DFT results

## Pb5SSe3Te [I4mm], uniaxially strained by -1.5% along [001]
DFT (LDA) results
energy relative to the unstrained structure: 2.551 meV atom⁻¹
axial stress under uniaxial loading (tensile positive): -2.067 GPa

## RhIr2Ga6 [P-3m1]
DFT-r2SCAN results
calculated E_gap: 0.00 eV

## h-LuFeO3 [P63cm]
r2SCAN+U shifted to the HSE06 gap results
long-wavelength limit of the optical refractive index n∞: 2.10
high-frequency relative permittivity: 4.43
RI at 589 nm: 2.19
birefringence in the long-wavelength limit: 0.090
optical birefringence at 589 nm: 0.104
νd: 15

## CsKCd2AsP [C2/m]
HISS results
calculated E_gap: 1.04 eV

## La2Ni2Al [Immm]
DFT-r2SCAN results
450 nm reflectance: 57 %
550 nm reflectance: 55 %
633 nm reflectance: 58 %
650 nm reflectance: 59 %

## GdYZn2As2O2 [P4mm]
DFT-r2SCAN results
occupation n_3d per Zn atom: 10
occupied Zn 3d band centre relative to the VBM: -7.52 eV
occupation n_4s per As atom: 1.7
occupied As 4s band centre relative to the VBM: -10.86 eV
occupation n_4p per As atom: 4.5
occupied As 4p band centre relative to the VBM: -2.72 eV

## Hf3Si2 on Ge(111)
r2SCAN with HSE06 band edges results
φBn: 0.671 eV
φBp: -0.0183 eV

## Hf2Cu7 [C2/m]
DFT-r2SCAN results
shortest Cu–Cu distance: 2.37 angstrom
dNN(Hf–Cu): 2.76 angstrom

## Cu10Al7 [C2/m]
DFT-r2SCAN results
maximum ρλ over the transport axes: 23.6 ×10⁻¹⁶ Ω m²

## WMo3Se6Te2 [Pm], neutral vacant tellurium site (next to 2 Mo and 1 W), 24 atoms/cell
PBE0 results
calculated widest gap in the density of states around EF: 1.276 eV
calculated HOMO-LUMO energy gap ΔEHL: 1.276 eV

## Hf4Mn3Cu [Pmmm]
DFT-r2SCAN results
maximum ρλ over the transport axes: 17.1 ×10⁻¹⁶ Ω m²
transport spin polarization Pt: 26 %

## YFeCo4 [F-43m]
DFT-r2SCAN results
modulus of rigidity: 8 GPa
Young's modulus E: 23 GPa